InScO2 (R-3m) was studied in SG4, where its unit-cell volume (hexagonal axes) equals 182.8 Å³ and its number of formula units Z equals 3.

Ga2TeSe (P3m1, #156) was studied in PBE+D3(BJ), where its volume of the unit cell equals 216.9 Å³ and its number of formula units Z equals 2.

Within PET-MAD-S 1.6 (machine-learned potential), W2HfSnS8 (C2/m) is found to have a volume of the conventional unit cell of 517.5 Å³ and a number of atoms in the cell of 24.

Within HSE06+D3, CuSbS3 (R-3, #148) is found to have a unit cell volume (hexagonal axes) of 585.3 Å³ and a number of formula units Z of 6.

Ta2W3Mo4 (P-3m1, #164) was studied in PBEsol, where its unit cell volume (Z = 1) equals 142.9 Å³ and its volume per atom equals 15.88 Å³.

ZrIr2Zn (P4/mmm, #123) was studied in SevenNet-0 (machine-learned potential), where its cell volume V (4 atoms) equals 64.07 Å³.

Fe2BO4 (Pnma, #62) was studied in r2SCAN, where its volume of the conventional unit cell (28 atoms) equals 259.6 Å³.

GeS (P63mc) was studied in rev-vdW-DF2, where its cell volume (4 atoms) equals 101.0 Å³.